DFT results

- Ga3 In2 Mg4 (C2/m): DFT-r2SCAN average Bader charge of Mg 1.46 e, average Bader charge of In -1.25 e, average Bader charge of Ga -1.12 e
- Al1 Np3 O12 Rb2 (R-3m): DFT-r2SCAN magnitude of the Np spin magnetic moment with spin-orbit coupling 0.57 Bohr magnetons
- Ca2MgZnN (P4/mmm): r2SCAN+SOC mean atomic volume 20.4 Å3/atom
- Mo1 Si1 (P213): revTPSS electronic density of states near the Fermi level (within about 0.2 eV) 0.666 states/eV per atom
- KMgCuSe2 (P2/c): HLE16 direction-averaged optical dielectric constant 3.553, polarization-averaged long-wavelength refractive index 1.885
- Fm-3m KBr(100) on Pnnm FeSe2(010), fit 2: r2SCAN+rVV10 work of separation 0.330 J m⁻², closest atomic contact across the interface 3.11 angstrom, interfacial dipole -1.29 eV
- Ga1 Ge1 Pt2 Se8 (P2/m): DFT-r2SCAN E_f -0.38 eV/atom
- ordered Al0.25Ga0.75Y (P4/mmm): MS2 electronic density of states near the Fermi level (within about 0.2 eV) 0.408 states/eV per atom
- banalsite (Na2BaAl4Si4O16) (Iba2): DFT-r2SCAN (remark: without LO-TO splitting) ω_max(Γ) 1103 cm^-1
- Ca2Zn3In (Cm): DFT-r2SCAN stiffness matrix element C11 77.1 GPa, stiffness matrix element C12 23.4 GPa, stiffness matrix element C13 35.0 GPa, stiffness matrix element C22 114 GPa, stiffness matrix element C23 26.8 GPa, stiffness matrix element C33 83.9 GPa
- Y5Ru2Zn (I4/mcm): DFT-r2SCAN E_above_hull 34 meV atom⁻¹, atomisation energy per atom 4.65 eV/atom, density ρ 6.06 g/cm3
- F-43m AlAs(111)B/I222 Ag2BaSnSe4(010) junction, coincidence cell 2: r2SCAN+rVV10 with HSE06 band edges valence band offset ΔEv (positive if lower in the substrate) -1.38 eV, conduction band offset ΔEc (positive if lower in the substrate) -0.276 eV
- Au1 Bi4 Te7 (P-3m1): r2SCAN+rVV10 real permittivity ε′ at 633 nm 9.8, imaginary relative permittivity (2nk) at 633 nm 50
- B1 Na1 O5 U1 (Pbcm): DFT-HSE06 calculated minimum vertical gap between the valence and conduction bands 3.92 eV, calculated E_gap with SO coupling 3.76 eV, calculated minimum direct band gap with spin-orbit coupling 3.76 eV
- Au4 Mg2 Sn1 Y1 (R-3m): DFT-r2SCAN average Bader charge of Y 1.82 e, average Bader charge of Mg 1.60 e, average Bader charge of Au -1.36 e, average Bader charge of Sn 0.43 e
- BiSn3Se6 (P21/m), (100) surface, ending in Sn over Se (out of SnSe), Se, Bi and Se: r2SCAN+rVV10 work function 4.95 eV
- Ge6 Ni6 Sc1 (P6/mmm): DFT-r2SCAN Ge 4p electron count per atom (filled states) 2.9, DOS-weighted average of E − EF over occupied Ge 4p states -4.34 eV
- C-type yttria, Ge–F defect pair (Ge(Y)–F(O)): PBE0 binding energy ((F(O)-Ge(Y)) (q = +2) formed from F(O) (q = +1) + Ge(Y) (q = +1), positive means attraction) 0.27 eV, binding energy ((F(O)-Ge(Y)) (q = 0) formed from F(O) (q = +1) + Ge(Y) (q = -1), positive means attraction) 1.00 eV, binding energy ((F(O)-Ge(Y)) (q = -1) formed from F(O) (q = 0) + Ge(Y) (q = -1), positive means attraction) 1.37 eV, binding energy ((F(O)-Ge(Y)) (q = -2) formed from F(O) (q = -1) + Ge(Y) (q = -1), positive means attraction) 1.43 eV
- CrZrO4 (P1): DFT-HSE06 calculated minimum vertical gap between the valence and conduction bands 2.47 eV
- Pb2ZrTiO6 (R3m), interstitial Cr, in the growth that favours it most: r2SCAN with HSE06 band edges (remark: further charges may be stable) ΔEf(q = +6) with the Fermi energy at the VBM -5.51 eV, ΔEf(q = +5) with the Fermi energy at the VBM -5.22 eV, ΔEf(q = +4) with the Fermi energy at the VBM -4.73 eV, ΔEf(q = +3) with the Fermi energy at the VBM -3.74 eV, ΔEf(q = +2) with the Fermi energy at the VBM -1.81 eV
- Ag2 P1 Rb1 Se4 (I-42m): r2SCAN+rVV10 E_above_hull 14 meV atom⁻¹, atomisation energy per atom 3.15 eV/atom, density ρ 5.17 g/cm3
- Ir1 La3 Rh1 (C2/m): DFT-r2SCAN imaginary part of the interband dielectric function at 3 eV 15, imaginary part of the interband dielectric function at 5 eV 8.0
- Nb78Ge22 amorphous alloy: DFT-r2SCAN (remark: a learned potential made the glass) harmonic cV at 500 K 0.276 kJ/(kg K), harmonic cV at 600 K 0.278 kJ/(kg K)
- As1 Ca1 Co2 Ge1 (I4mm): DFT-r2SCAN shear modulus 62.2 GPa, elastic modulus (E) 152 GPa, Poisson's ratio 0.22, density ρ 6.28 g/cm3, inverse volume compressibility 90.6 GPa, universal elastic anisotropy (AU) 0.22
- Al5 Ir1 Ni1 Sr1 (Imm2): DFT-r2SCAN density of states at the Fermi level with spin-orbit coupling 0.39 per eV per atom
- beta-copper iodide (P63mc): DFT-r2SCAN density ρ 5.79 g/cm3, energy above the lowest-energy combination of other phases 24 meV atom⁻¹, atomisation energy per atom 2.77 eV/atom [measured: CuI (F-43m): cohesive energy = 2.66 eV per atom (heats of formation); CuI (marshite, F-43m): density = 5.63 g/cm³]
- Al1 Ga1 Pt1 (F-43m): DFT-r2SCAN imaginary part of the interband dielectric function at 0.5 eV 12, imaginary part of the interband dielectric function at 0.75 eV 29, imaginary part of the interband dielectric function at 1 eV 32, imaginary part of the interband dielectric function at 1.25 eV 15, imaginary part of the interband dielectric function at 1.5 eV 8.0, imaginary part of the interband dielectric function at 2 eV 3.6
- Pu1 Rb1 Se3 Tl1 (P21/m): r2SCAN+rVV10 valence-band density-of-states effective mass 4.8 m₀, Nv at 300 K 2.6e+20 cm⁻³, separation of the two highest valence bands in the VBM spin channel 0.05 eV
- Ba6 S2 Se6 Zr1 (I4/mmm): DFT-r2SCAN static k value 13.6
- Bi1 Mo1 Ti4 (C2/m): DFT-r2SCAN density of electronic states at εF 0.54 per eV per atom
- Ge1 Ni2 Sc1 (P63/mmc): DFT-r2SCAN real permittivity ε′ at 633 nm -0.49, imaginary relative permittivity (2nk) at 633 nm 11
- C2/m Pt3Si(10-1) grown on Cmce CoGe2(201): r2SCAN+rVV10 work of separation 2.52 J m⁻², closest atomic contact across the interface 2.16 angstrom, Φ(film) − Φ(substrate) 0.37 eV